When CaMn2Bi2 (P-3m1) is calculated with SCAN (remark: not the ground state), the magnetic moment is 9.86 μB per formula unit.

When Fe4N (P-43m) is calculated with AM05 (remark: another spin order may be lower), the magnetic moment is 8.61 μB per formula unit.

When MoSiTe3 (R-3) is calculated with r2SCAN+rVV10, the magnetic moment is 0.00 μB per formula unit.

We ran HSE06 on BeAl2O4 (R-3m) and found that its magnetic moment is 0.00 μB per formula unit.

When Sn3W8Se19 (P3) is calculated with r2SCAN, the magnetic moment is 0.00 μB per formula unit.

When Ta2MnRu (P4/mmm) is calculated with LDA (VWN), the magnetic moment is 0.00 μB per formula unit.

When KAgCu(CN)3 (Cm) is calculated with r2SCAN, the magnetic moment is 0.00 μB per formula unit.

When Sc2(CN2)3 (R-3c) is calculated with r2SCAN, the magnetic moment is 0.00 μB per formula unit.